First-principles data

| formula | symmetry | method | result |
|---|---|---|---|
| Ca3MgC | Pm-3m, #221 | r2SCAN meta-GGA | unit cell volume 137.8 Å³; number of formula units Z 1; volume per atom 27.56 Å³ |
| Pb2STe | C2/m, #12 | DFT (PBEsol) | unit cell volume 706.5 Å³; number of formula units Z 6 |
| Ta4GeC3 | P6_3/mmc, #194 | r2SCAN meta-GGA | unit cell volume (16 atoms) 201.8 Å³ |
| CaTiZnGa | F-43m, #216 | MACE-MPA-0 (machine-learned potential) | unit cell volume 311.6 Å³; number of atoms in the cell 16 |
| TaOTe | Cmmm, #65 | DFT (PBE) | unit cell volume 226.0 Å³; number of formula units Z 4; volume per atom 18.84 Å³ |
| ZrVRu2 | P4/mmm | PET-OMat-S (machine-learned potential) | unit cell volume 62.31 Å³; number of formula units Z 1 |
| AlBNP | Pmm2, #25 | rev-vdW-DF2 | unit cell volume 129.6 Å³; number of atoms in the cell 8; volume per atom 16.20 Å³ |
| delafossite CuGaO2 | - | r2SCAN meta-GGA | unit cell volume (hexagonal axes) 131.3 Å³; number of formula units Z 3 |
| KCuI2 | I4/mcm, #140 | r2SCAN+rVV10 | unit cell volume (Z = 4) 493.6 Å³ |
| NiZrTiN2 | I4mm, #107 | r2SCAN meta-GGA | unit cell volume 111.3 Å³; number of formula units Z 2; volume per atom 11.13 Å³ |
| C12H15Cl3NO5P | P2_1, #4 | r2SCAN+rVV10 | unit cell volume (74 atoms) 736.3 Å³ |
| K2MgC2O6 | R-3m | DFT (PBEsol) | unit cell volume (hexagonal axes) 395.0 Å³; number of atoms in the cell 33 |
| MgZn6O7 | Imm2 | rigid-ion Morse (force field) | unit cell volume 328.2 Å³; number of atoms in the cell 28 |
| Ge2V2Te5 | P-3m1, #164 | rVV10 | unit cell volume (Z = 1) 244.7 Å³ |
| Mg4SnS4Te | R3m, #160 | DFT (PBEsol) | unit cell volume (hexagonal axes) 605.6 Å³; number of atoms in the cell 30; volume per atom 20.19 Å³ |
| Pb2ZrTiO6 | Fm-3m | revPBE | unit cell volume (40 atoms) 551.2 Å³ |
| tetragonal LaOCl | P4/nmm, #129 | r2SCANh | unit cell volume (6 atoms) 117.5 Å³; volume per atom 19.59 Å³ |
| LaInGeS4 | P2_1, #4 | r2SCAN+rVV10 | unit cell volume 363.2 Å³; number of formula units Z 2 |
| Zn3STe2 | P3m1 | MACE-MPA-0 (machine-learned potential) | unit cell volume 159.6 Å³; number of formula units Z 1 |
| HgAs2O6 | P-31m | r2SCAN meta-GGA | unit cell volume 103.5 Å³; number of atoms in the cell 9; volume per atom 11.50 Å³ |
| MgHg2S3 | Pmn2_1, #31 | DFT-LDA | unit cell volume 286.1 Å³; number of formula units Z 2 |
| Li3NbO4 | I-42m, #121 | AM05 | unit cell volume (16 atoms) 186.1 Å³; volume per atom 11.63 Å³ |
| Ti4N5 | I4/m | r2SCAN meta-GGA | unit cell volume 183.1 Å³; number of formula units Z 2 |
| KSrI3 | Cmcm, #63 | r2SCAN+rVV10+SOC | unit cell volume (20 atoms) 853.0 Å³; volume per atom 42.65 Å³ |